[the study of a defect (r2SCAN, against HSE06's band edges)] Sr₃Ga₃SbSi₂O₁₄ (P321), phosphorus interstitial: formation energy of the defect with the Fermi level at mid-gap, under growth conditions that favour it = 5.33 eV, interstitial formation energy at mid-gap (elemental reference) = 2.12 eV
[the study of a defect (r2SCAN, against HSE06's band edges)] ordered Ba₀.₈₇₅Sr₀.₁₂₅TiO₃ (I4mm), chlorine interstitial: formation energy of the defect with the Fermi level at mid-gap, under growth conditions that favour it = 6.26 eV
[the study of a defect (r2SCAN, against HSE06's band edges)] 2H-carborundum, iron incorporated on the silicon sublattice: formation energy of the defect with the Fermi level at mid-gap, under growth conditions that favour it = 3.03 eV
[the study of a defect (r2SCAN, against HSE06's band edges)] In₅SnSb₃Te (P1), zinc incorporated on the indium sublattice: formation energy of the defect with the Fermi level at mid-gap, under growth conditions that favour it = 0.69 eV
[the study of a defect (r2SCAN, against HSE06's band edges)] Sr2Al2O5 (Ima2), interstitial Ni: formation energy of the defect with the Fermi level at mid-gap, under growth conditions that favour it = 2.83 eV, interstitial formation energy at mid-gap (elemental reference) = 2.83 eV
[the study of a defect (r2SCAN, against HSE06's band edges)] BaTi₆O₁₃ (barium hexatitanate) (P1̄), platinum incorporated on the titanium sublattice: formation energy of the defect with the Fermi level at mid-gap, under growth conditions that favour it = 0.60 eV
[the study of a defect (r2SCAN+rVV10, against HSE06's band edges)] MgTe (magnesium telluride) (F4̄3m), zinc interstitial: formation energy of the defect with the Fermi level at mid-gap, under growth conditions that favour it = 1.85 eV, interstitial formation energy at mid-gap (elemental reference) = 1.85 eV
[the study of a defect (r2SCAN, against HSE06's band edges)] monoclinic monocalcium gallate, cobalt incorporated on the gallium sublattice: formation energy of the defect with the Fermi level at mid-gap, under growth conditions that favour it = 0.79 eV
[the study of a defect (r2SCAN, against HSE06's band edges)] GeSiS4 (I-4), Co on Ge's site: formation energy of the defect with the Fermi level at mid-gap, under growth conditions that favour it = 1.43 eV
[the study of a defect (r2SCAN, against HSE06's band edges)] In₄SnSe₄ (Pa3̄), nickel interstitial: formation energy of the defect with the Fermi level at mid-gap, under growth conditions that favour it = 1.55 eV, interstitial formation energy at mid-gap (elemental reference) = 1.20 eV
[the study of a defect (r2SCAN, against HSE06's band edges)] In₂AlN₃ (Cmc2₁), palladium incorporated on the aluminum sublattice: formation energy of the defect with the Fermi level at mid-gap, under growth conditions that favour it = 5.55 eV
[the study of a defect (r2SCAN, against HSE06's band edges, with one trapped carrier's self-interaction removed)] ordered Sc₀.₁₂₅Ga₀.₈₇₅N (Cm), potassium interstitial: formation energy of the defect with the Fermi level at mid-gap, under growth conditions that favour it = 7.83 eV
[the study of a defect (r2SCAN, against HSE06's band edges, with one trapped carrier's self-interaction removed)] La₃TaSe₃S₄ (P6₃), calcium incorporated on the lanthanum sublattice: formation energy of the defect with the Fermi level at mid-gap, under growth conditions that favour it = 0.79 eV
[the study of a defect (r2SCAN+rVV10, against HSE06's band edges)] Bi4Te3Se3 (R3m), interstitial Al: formation energy of the defect with the Fermi level at mid-gap, under growth conditions that favour it = 0.44 eV, interstitial formation energy at mid-gap (elemental reference) = -1.08 eV
[the study of a defect (r2SCAN, against HSE06's band edges, with one trapped carrier's self-interaction removed)] BeCN₂ (I4̄m2), calcium interstitial: formation energy of the defect with the Fermi level at mid-gap, under growth conditions that favour it = 5.57 eV, interstitial formation energy at mid-gap (elemental reference) = 1.65 eV
[the study of a defect (r2SCAN, against HSE06's band edges)] CaGaGeN₃ (Cc), copper incorporated on the gallium sublattice: formation energy of the defect with the Fermi level at mid-gap, under growth conditions that favour it = 3.35 eV
[the study of a defect (r2SCAN, against HSE06's band edges)] Y₃BiO₆ (R3̄), vanadium incorporated on the yttrium sublattice: formation energy of the defect with the Fermi level at mid-gap, under growth conditions that favour it = 2.46 eV
[the study of a defect (r2SCAN+rVV10, against HSE06's band edges)] Ag2HgSiSe3S (Cm), interstitial Ni: formation energy of the defect with the Fermi level at mid-gap, under growth conditions that favour it = 1.18 eV, interstitial formation energy at mid-gap (elemental reference) = 0.76 eV
[the study of a defect (r2SCAN, against HSE06's band edges)] Ca₃MgO₄ (Cmmm), sulfur interstitial: formation energy of the defect with the Fermi level at mid-gap, under growth conditions that favour it = 3.62 eV, interstitial formation energy at mid-gap (elemental reference) = 2.78 eV
[the study of a defect (r2SCAN+rVV10, against HSE06's band edges, with one trapped carrier's self-interaction removed)] CsNdTe₂ (R3̄m), antimony incorporated on the tellurium sublattice: formation energy of the defect with the Fermi level at mid-gap, under growth conditions that favour it = 0.89 eV
[the study of a defect (r2SCAN, against HSE06's band edges)] Cu₂ZnSiTeSe₃ (Cm), chromium incorporated on the copper sublattice: formation energy of the defect with the Fermi level at mid-gap, under growth conditions that favour it = 1.67 eV